{"compound": "ordered Mg0.5Zn0.5Te", "space_group": "#122", "system": "Te-site Sb", "method": "the study of a defect (r²SCAN+rVV10, against HSE06's band edges, with one trapped carrier's self-interaction removed)", "defect formation enthalpy at mid-gap EF under the growth conditions most favourable to the defect [eV]": 0.64}
{"compound": "ThSnBr6", "space_group": "#174", "system": "Sn-site In", "method": "the study of a defect (r²SCAN+rVV10, against HSE06's band edges)", "defect formation enthalpy at mid-gap EF under the growth conditions most favourable to the defect [eV]": 0.37, "defect capture barrier Eb (classical) [eV]": 0.45}
{"compound": "chalcopyrite magnesium silicon arsenide", "space_group": "#122", "system": "As-site Se", "method": "the study of a defect (r²SCAN, against HSE06's band edges)", "defect formation enthalpy at mid-gap EF under the growth conditions most favourable to the defect [eV]": 1.21}
{"compound": "Ag2TeCl6", "space_group": "#162", "system": "H interstitial", "method": "the study of a defect (r²SCAN+rVV10, against HSE06's band edges, with one trapped carrier's self-interaction removed)", "defect formation enthalpy at mid-gap EF under the growth conditions most favourable to the defect [eV]": 1.18}
{"compound": "WSeBr", "space_group": "#216", "system": "H interstitial", "method": "the study of a defect (r²SCAN+rVV10, against HSE06's band edges)", "defect formation enthalpy at mid-gap EF under the growth conditions most favourable to the defect [eV]": 2.11, "E_f(H_i⁺, EF = E_VBM) [eV]": 1.48}
{"compound": "La2S3", "space_group": "Pnma", "system": "interstitial H", "method": "the study of a defect (r²SCAN+rVV10, against HSE06's band edges)", "defect formation enthalpy at mid-gap EF under the growth conditions most favourable to the defect [eV]": 0.71}
{"compound": "Tl2U2O7", "space_group": "#74", "system": "O-site N", "method": "the study of a defect (r²SCAN, against HSE06's band edges)", "defect formation enthalpy at mid-gap EF under the growth conditions most favourable to the defect [eV]": 3.80}
{"compound": "AcCuS2", "space_group": "#14", "system": "H interstitial", "method": "the study of a defect (r²SCAN, against HSE06's band edges)", "defect formation enthalpy at mid-gap EF under the growth conditions most favourable to the defect [eV]": 0.97, "defect formation energy of the +1 hydrogen interstitial at the valence band edge with respect to gaseous H2 [eV]": 0.28}
{"compound": "LaTh3N5", "space_group": "#156", "system": "N vacancy defect", "method": "the study of a defect (r²SCAN, against HSE06's band edges)", "defect formation enthalpy at mid-gap EF under the growth conditions most favourable to the defect [eV]": 0.91}
{"compound": "PbBrF", "space_group": "P4/nmm", "system": "Bi on Pb's site", "method": "the study of a defect (r²SCAN+rVV10, against HSE06's band edges)", "defect formation enthalpy at mid-gap EF under the growth conditions most favourable to the defect [eV]": -0.29}
{"compound": "lithium aluminum diselenide (LiAlSe2)", "space_group": "#33", "system": "Se-site As", "method": "the study of a defect (r²SCAN, against HSE06's band edges)", "defect formation enthalpy at mid-gap EF under the growth conditions most favourable to the defect [eV]": 1.09}
{"compound": "tetragonal CsPb2Cl5", "system": "Pb-site Tl", "method": "the study of a defect (r²SCAN+rVV10, against HSE06's band edges)", "defect formation enthalpy at mid-gap EF under the growth conditions most favourable to the defect [eV]": -0.27}
{"compound": "CsAlS2", "space_group": "C2/c", "system": "P on S's site", "method": "the study of a defect (r²SCAN+rVV10, against HSE06's band edges)", "defect formation enthalpy at mid-gap EF under the growth conditions most favourable to the defect [eV]": 1.01}